Computed values

At the DFT-r2SCAN level, the 119Sn Mössbauer resonance in As3 N1 Sn2 Zn2 (C2, #5) shows a Sn isomer shift relative to CaSnO3 or SnO2 of 1.70 mm/s, a ΔE_Q(Sn) of 0.42 mm/s, a V_zz(Sn) of -4.85 ×10²¹ V/m² and a η of the EFG at Sn of 0.58.
According to BEEF-vdW, the (010) surface of BaPd2Al5 (Immm) (7.3 Å film) (remark: doubtful: it includes the strain energy of another functional's geometry) has a surface energy γ of 1.11 J/m2.
At the DFT-r2SCAN level, Ir1 La3 Pt2 Zn3 (P-62m, #189) shows a width of the hyperbolic region of 0.00 eV and an average imaginary part of the interband relative permittivity (800–2500 nm) of 44.
According to MACE-MPA-0 (machine-learned potential), Mo5 Ti2 (R-3m, #166) has a lowest q = 0 optical phonon frequency ν_opt (minus sign if imaginary) of 158.4 cm⁻¹.
At the r2SCAN+U level, Rb2Ni(H2P2O7)2·2H2O (P-1) (at 300 K) shows a median phonon group velocity (heat-carrying modes) of 2.1 km s⁻¹.
According to r2SCAN+rVV10, C18H15F3O2S2 (P-1, #2) has a V/N of 10.1 Å3/atom.
According to DFT-r2SCAN, Sb4Al3PAs6 (R3m) has a mean density of states in a window of roughly ±0.4 eV centred on E_F of 0.115 states/eV per atom.
At the HSE06 with spin-orbit coupling where it matters, at 300 K level, cubic aluminum nitride (F-43m, #216) (carriers: holes) shows a valence-band DOS effective mass m_d* from HSE06 of 7.09 mₑ.
At the DFT-r2SCAN level, Au4 Ge1 Mg5 (P4/mmm, #123) shows a closest Mg–Au contact distance of 2.83 Å and a closest Mg–Ge contact distance of 2.92 Å.
At the DFT-r2SCAN level, La5 Pd2 Rh2 (Cmce, #64) shows a resistivity–mean free path product along the worst axis of 50.5 ×10⁻¹⁶ Ω m².
At the DFT-r2SCAN level, YInO3 (P63cm) shows a conduction band edge slope dE_c/dT at 300 K with fixed lattice parameters of -0.24 meV/K, a zero-point renormalization of the conduction band minimum at fixed lattice parameters of -135 meV and a conduction band edge shift at 300 K (fixed lattice) of -171 meV.
At the DFT-HSE06 level, Bi on Al's site in amorphous Al2O3 (mean over sites) (remark: this method missed its lab check; a learned potential made the glass; often inside a band) shows a vertical (Franck–Condon) +1 → +2 transition level below the CBM of 5.67 eV, an E_vert(0→-1) referenced to the valence band maximum of 6.25 eV and a vertical (Franck–Condon) 0 → -1 transition level below the CBM of -0.79 eV.
According to DFT-r2SCAN, In1 Pd2 Pt1 (P4/mmm, #123) has a formation energy of -0.46 eV per atom.
According to RPA@r2SCAN, Re1 S6 W2 (P-6m2, #187) has a formation energy of -0.76 eV per atom.
At the a dielectric-dependent hybrid + spin-orbit coupling level, Sr0.5Ca0.5HfO3/SrSn0.75Ti0.25O3 on GdScO3(001) (remark: this method failed a lab check: barrier for electrons) shows a barrier height for electrons going from Sr0.5Ca0.5HfO3 to SrSn0.75Ti0.25O3 of -1.127 eV.
At the r2SCAN+U level, Cs1 O8 P2 U1 (C2/m, #12) shows a number of 5p electrons per cesium atom in filled states of 6.0, a normalized first moment of the occupied Cs 5p projected density of states about the VBM of -5.51 eV, a number of 6d electrons per uranium atom in filled states of 1.6, a normalized first moment of the occupied U 6d projected density of states about the VBM of -4.42 eV, a number of 5f electrons per uranium atom in filled states of 2.5 and a normalized first moment of the occupied U 5f projected density of states about the VBM of -1.49 eV.
At the DFT-r2SCAN level, Ni1 Pt2 Sn3 Y3 (P-62m, #189) shows a V/N of 21.0 Å3/atom.
According to r2SCAN+U shifted to the HSE06 gap, K1 Ni3 O11 P3 (P21/c, #14) has a refractive index n (λ → ∞) of 1.71, an ε_∞ of 2.92, a 589 nm refractive index of 1.73, a double refraction at long wavelengths of 0.029, an optical birefringence at 589 nm of 0.031 and an Abbe coefficient of 60.
According to DFT-PBEsol, TaV2W2Mo (Amm2) has a V/N of 15.0 Å3/atom.
At the r2SCAN+U level, Li1 Ni1 O12 P4 (Cc, #9) shows a largest sphere-integrated spin magnetisation of 1.09 Bohr magnetons and an energy change from the most favourable altermagnetic order to the most favourable competing order of -0.2 meV per magnetic atom.
According to DFT-r2SCAN, Bi1 Ca2 Nb1 O6 (Cmc21, #36) has an average Ca Bader charge of 1.62 e, an average Bi Bader charge of 1.89 e, an average Nb Bader charge of 2.63 e and an average O Bader charge of -1.29 e.
At the r2SCAN+U level, Ba3 La1 O12 Ti4 (P4/mmm, #123) shows a number of 5p electrons per barium atom in filled states of 5.9, an occupied Ba 5p band centre relative to E_F of -13.02 eV, a number of 5d electrons per lanthanum atom in filled states of 1.0, an occupied La 5d band centre relative to E_F of -5.46 eV, a number of 4f electrons per lanthanum atom in filled states of 0.2 and an occupied La 4f band centre relative to E_F of -4.39 eV.
At the DFT-r2SCAN level, Ir1 P1 Sb1 (P21/c, #14) (absolute temperature 300 K) shows an a-axis lattice thermal conductivity of a single 100 nm grain of 12 W/m-K, an intragrain lattice thermal conductivity along b for a grain size of 100 nm of 14 W/m-K and a c-axis lattice thermal conductivity of a single 100 nm grain of 13 W/m-K.
At the DFT (LDA) level, a sodium monophosphide(001) slab (P212121, #19) (slab thickness = 5.0 Å) (remark: doubtful: it includes the strain energy of another functional's geometry) shows a surface energy γ of 0.37 J/m2.
At the DFT-HSE06 level, In substituting for Si (In_{Si}) in amorphous Si40N40O20 (at.%) (avg. over sites) (remark: this method missed its lab check in oxides; a learned potential made the glass) shows an E_vert(0→-1) referenced to the valence band maximum of 1.91 eV and a vertical (Franck–Condon) 0 → -1 transition level below the CBM of 2.77 eV.
According to DFT-r2SCAN, BaMg4Ga2 (Cmmm) has a Fermi-level density of states of 0.46 per eV per atom.
According to r2SCAN+U, Cr2 Mn1 O8 Pt1 (Cmmm, #65) has a reflectance at a wavelength of 450 nm of 26 %, a reflectance at a wavelength of 550 nm of 23 %, a reflectance at a wavelength of 633 nm of 20 % and a reflectance at a wavelength of 650 nm of 20 %.
According to r2SCAN+rVV10, Ba2 La1 Na1 S4 (P2/m, #10) has an energy separation between the two highest valence bands of 0.00 eV.
At the DFT-r2SCAN level, ScNiAl2 (Cmcm) shows a second-order elastic constant C44 of 82.5 GPa, a second-order elastic constant C55 of 120 GPa and a second-order elastic constant C66 of 66.8 GPa.
According to DFT-r2SCAN, Ni4SnSiO8 (F-43m) has a lowest q = 0 optical phonon frequency ν_opt (minus sign if imaginary) of 148.6 cm⁻¹.
At the r2SCAN+rVV10 level, Cu2CdSnTe4(101) on top of RbErO2(0001) shows a work of separation (WoS) of 0.47 J/m2, a d_min (film–substrate) of 3.62 Å and an interfacial dipole of 3.35 eV.
At the r2SCAN + spin-orbit coupling level, Cl11 Cs1 Hg5 (C2/m, #12) shows an energy separation of the spin-split valence bands of 0.00 meV, a valence-band spin-splitting coefficient α of 0.00 eV Å, a spin-splitting energy ΔE (CB) of 0.00 meV and a spin-splitting strength α in the conduction band of 0.00 eV Å.